compound & symmetry & case & theory & remark & result \\
\hline
Ti$_3$S$_4$Te$_2$ & #164 & - & PET-MAD-S 1.6 (machine-learned potential) & doubtful: it includes the strain energy of another functional's geometry & formation energy -1.31 eV/atom \\
Y$_2$CoRu$_3$Si$_4$ & #115 & - & r2SCAN & - & colour CIELAB (L*) 74; colour CIELAB (a*) -3; colour CIELAB (b*) 4; colour CIELAB (C*) 5 \\
HfCuSi$_2$ & #129 & - & PBEsol + spin-orbit coupling & - & electron phonon coupling lambda 0.35; three lowest branches share of lambda 20 %; superconducting temperature 0.14 K; superconducting temperature anisotropic 0.16 K; superconducting temperature by McMillan's formula 0.17 K; superconducting temperature by Allen and Dynes formula 0.17 K \\
Ga$_2$SbAs & #33 & start: r²SCAN, carriers: holes & G₀W₀@r2SCAN, with spin-orbit coupling where it matters, at 300 K & - & density-of-states mass of the holes by G0W0 0.28 mₑ \\
NaCoF6 & R-3 & - & r2SCAN & - & formation energy -2.00 eV/atom \\
Sc10In3Te3 & P-62m & (10-12) surface & r2SCAN+rVV10 & - & surface energy 1.18 J/m2 \\
YScO3 & Imma & at 10 GPa & r2SCAN & - & volume 11.8 Å³/atom \\
Fe2TcBr8 & C2/m & - & HSE06 & - & calculated band gap 1.68 eV \\
TiCu$_3$Al & #63 & - & r2SCAN & - & nearest neighbours (Cu–Cu) 2.47 Å; nearest neighbours (Cu–Al) 2.56 Å; nearest neighbours (Ti–Cu) 2.57 Å \\
black As & - & - & r2SCAN+rVV10 & - & permittivity at 633 nm (ε1) 18; permittivity at 633 nm (ε2) 6.8 \\
TiNbSnC & #186 & - & r2SCAN & - & electrons per atom (filled shells, Sn 5p) 2.8; band centre from the Fermi level (filled shells, Sn 5p) -3.78 eV; electrons per atom (filled shells, C 2p) 3.3; band centre from the Fermi level (filled shells, C 2p) -4.23 eV \\
MnSc2SnO6 & R3 & - & HSE06 & - & calculated least direct gap 3.62 eV; calculated band gap with spin-orbit coupling 3.62 eV \\